Calculated properties

Q: What does optPBE-vdW give for the (100) surface of Cd4AsSe2I (space group I-42m) (15.6 Å film) (remark: doubtful: it includes the strain energy of another functional's geometry)?
A: The surface energy σ is 0.42 J/m^2.

Task: estimate the DFT (r2SCAN) result for Cs₂AgP₂O₇ (space group Cc, no. 9).
Answer: energy above the ground-state hull 0.0 meV per atom, energy of cohesion 4.65 eV atom⁻¹ and density 3.85 g/cm³

Task: estimate the HSE06 + SOC result for the junction between Si and Si₀.₈₁₂₅Ge₀.₁₈₇₅ (substrate: Si(110)).
Answer: conduction-band offset (Si₀.₈₁₂₅Ge₀.₁₈₇₅ minus Si) 0.039 eV, valence-band offset (Si minus Si₀.₈₁₂₅Ge₀.₁₈₇₅) -0.207 eV, calculated Eg(Si) 1.123 eV and calculated Eg(Si₀.₈₁₂₅Ge₀.₁₈₇₅) 0.955 eV

Q: What does r²SCAN+U give for NiVO₃ (space group P1̄, no. 2)?
A: The density is 5.33 g/cm³ and the decomposition energy (negative if stable) is 12 meV per atom.

Q: What does DFT (r2SCAN) give for TlCdScF6 (space group Imma)?
A: The energy above the ground-state hull is 56 meV per atom, the energy of cohesion is 4.50 eV atom⁻¹, the density is 4.72 g/cm³ and the heat of formation with spin-orbit effects included is -3.089 eV atom⁻¹.

Q: What does HSE06+D3(BJ) give for C₁₂H₁₈Cd₂Cl₄N₆Te₂ (space group P1̄, no. 2) (remark: doubtful)?
A: The electron effective mass is 4.75 m0.

Q: What does the Boltzmann equation for a metal (on r²SCAN's electron-phonon coupling, with PBEsol's spin-orbit correction) give for PdTe (palladium monotelluride) (space group R3m, no. 160) (spin-orbit: if heavy)?
A: The ρph(300 K) from r2SCAN with any SOC correction is 34.93 uOhm cm, the phonon-limited resistivity at 300 K along the most conductive direction (r2SCAN, with any spin-orbit correction) is 17.76 uOhm cm, the maximum-to-minimum directional resistivity ratio from r2SCAN with any spin-orbit coupling correction is 3.81, the conduction-electron mean free path at 300 K calculated with r2SCAN plus any correction for spin-orbit interaction is 6.4 nm, the Drude scattering time τ at 300 K is 10.6 fs and the electrical resistivity of a square nanowire 8 nm wide at 300 K (r2SCAN, with any SOC correction) is 26.4 uOhm cm.

Task: estimate the r²SCAN with HSE06 band edges result for a vacancy on the O sublattice in alpha-bismuth tetratitanate (crystallographic site 8f, atomic coordinates (0.18, 0.26, 0.72)) (remark: further charges may be stable).
Answer: zero-phonon energy for hole capture at a centre of charge 0 2.32 eV, relaxation energy E_rel (hole capture, initial charge 0) 1.16 eV, average phonon energy for hole capture in charge state 0 35 meV, ΔEb (classical, nonradiative hole capture, q = 0) 0.29 eV, free-to-bound emission peak (radiative hole capture, initial q = 0) 1.16 eV and spectral width of the emission at T = 300 K (h⁺ capture, initial q = 0) 0.62 eV

Task: estimate the r²SCAN+rVV10 result for a chemically disordered alloy of Hf₀.₅Zr₀.₅Se₃ (space group P2₁/m, no. 11).
Answer: enthalpy of formation -1.21 eV atom⁻¹

Q: What does r²SCAN+rVV10 give for C₅H₁₂N₂O (space group C2/c, no. 15)?
A: The energy above the ground-state hull is 126 meV per atom, the energy of cohesion is 4.20 eV atom⁻¹ and the density is 1.29 g/cm³.

Q: What does DFT (r2SCAN) give for Ta₄MoFe (space group P4/mmm, no. 123)?
A: The N(EF) with SOC is 0.58 per eV per atom.

Task: estimate the DFT (r2SCAN) result for a chemically disordered alloy of V₀.₅Nb₁.₅B₃ (space group Cmcm, no. 63).
Answer: enthalpy of formation -0.79 eV atom⁻¹

Task: estimate the r²SCAN+rVV10 result for C₁₃H₁₉BO₃ (space group P1̄, no. 2).
Answer: calculated band gap 4.21 eV

Task: estimate the DFT (r2SCAN) result for Ca4InSn3 (space group Pmm2).
Answer: resistivity–mean free path product along the worst axis 230 ×10⁻¹⁶ Ω m²

Q: What does DFT (r2SCAN) give for the (010) surface of TbAgGa2 (space group Pnma)?
A: The WF is 4.12 eV.

Q: What does hybrid DFT (HSE06) give for Li₂Cd₃Br₈ (space group C2/m, no. 12)?
A: The calculated band gap is 3.95 eV.

Q: What does PET-OMAD-S+D3(BJ) (machine-learned potential) give for Bi₄Sb₂S₃ (space group P3̄m1, no. 164)?
A: The min. optical phonon freq. at Γ (imag. as negative) is 27.65 cm⁻¹.

Q: What does r²SCAN+rVV10 shifted to the HSE06 gap give for HfNF (space group Pmmn, no. 59)?
A: The RI (long-wavelength limit) is 2.23, the high-frequency relative permittivity is 4.99, the optical constant n at 589 nm is 2.32, the static electronic birefringence is 0.471, the optical anisotropy Δn (589 nm) is 0.547 and the Abbe number (νd) is 20.

Q: What does DFT (r2SCAN) give for Zn3PI3 (space group Pm) (-3.6% uniaxial strain along [100])?
A: The longest Zn bond length in the first coordination shell is 2.309 angstrom and the average lateral strain is 0.717 %.

Task: estimate the DFT (r2SCAN) result for SrIrAlSi₂ (space group I4̄m2, no. 119).
Answer: plasma frequency 3.90 eV, Fermi velocity vF (rms) 6.19 ×10⁵ m/s, bulk resistivity × electron mean free path 20.6 ×10⁻¹⁶ Ω m², minimum plasma frequency 2.73 eV, largest principal plasma frequency 4.37 eV and ρλ product along the best axis 16.5 ×10⁻¹⁶ Ω m²

Task: estimate the r²SCAN+rVV10 result for Ba₂CeCu₂Te₅ (space group C2/m, no. 12).
Answer: logarithmic volume derivative of the magnetic moment 1.03 and B 39.3 GPa

Q: What does rMS-RPBEl give for SrIn₂Se₄ (space group I422, no. 97)?
A: The atomic volume is 31.2 Å³/atom.

Q: What does DFT (r2SCAN) give for W₂Ir₃B₅ (space group Imm2, no. 44)?
A: The atomic volume is 10.6 Å³/atom.

Q: What does DFT (r2SCAN) give for MnGeO (space group Imm2, no. 44) (remark: metallic, and in good metals electrons carry most of the heat)?
A: The Pugh ratio (K/G) is 2.40, the longitudinal elastic wave velocity (vl) is 4.59 km/s, the shear sound velocity is 2.38 km/s, the average elastic wave velocity vm is 2.66 km/s, the Debye temperature (ΘD) is 327 K and the amorphous limit of the lattice thermal conductivity is 0.89 W/(m K).

Task: estimate the r²SCAN + SOC result for Ba₂FeNbO₆ (barium ferroniobate) (space group P3̄m1, no. 164).
Answer: magnetocrystalline anisotropy K -0.031 MJ/m³, E_MCA -0.027 meV per magnetic atom and total spin magnetisation (μ₀M_spin) 0.14 T

Q: What does hybrid DFT (HSE06) give for MgTeO₄ (space group I4̄, no. 82) (at the lattice parameters of MgSeO₄)?
A: The min. optical phonon freq. at Γ (imag. as negative) is 117.1 cm⁻¹.

Task: estimate the HSE06 + SOC result for holes in the valence band of RbSb₂(PO₄)(SO₄)₂ (space group P1̄, no. 2).
Answer: Seebeck coefficient at 300 K and a carrier concentration of 1e+18 cm⁻³ 707 uV/K, Seebeck coefficient at 300 K and a carrier concentration of 1e+19 cm⁻³ 509 uV/K, Seebeck coefficient at 300 K and a carrier concentration of 1e+20 cm⁻³ 310 uV/K and Seebeck coefficient at 300 K and a carrier concentration of 1e+21 cm⁻³ 107 uV/K

Q: What does DFT-PBEsol give for Cu₂ZnHfSe₄ (space group I4̄, no. 82) (remark: without LO-TO splitting)?
A: The top zone-centre optical mode is 236 cm⁻¹.

Q: What does DFT (r2SCAN) give for Ac₄RhIr₂ (space group C2/m, no. 12)?
A: The mean atoms-in-molecules (AIM) charge on Ac is 1.36 e, the mean atoms-in-molecules (AIM) charge on Rh is -1.42 e and the mean atoms-in-molecules (AIM) charge on Ir is -2.00 e.

Task: estimate the AM05 result for Mg2STe (space group P3m1).
Answer: atomic volume 28.4 Å³/atom

Q: What does DFT (r2SCAN) give for CaHfN₂ (space group R3̄m, no. 166) (for T = 300 K)?
A: The cubic force at classical thermal amplitudes (% of harmonic) is 12, the percent 4-phonon contribution to τ⁻¹ of heat-carrying phonons is 8 and the 100 × κC/(κP + κC) is 1.

Task: estimate the DFT (r2SCAN) result for CuSbS (space group Pnma, no. 62).
Answer: Cu-site Vzz 6.26 ×10²¹ V/m², asymmetry parameter η of the Cu EFG tensor 0.37, magnitude of CQ(Cu) 33.3 MHz, highest ν_NQR(Cu) 17.0 MHz, Sb-site Vzz 25.3 ×10²¹ V/m² and asymmetry parameter η of the Sb EFG tensor 0.67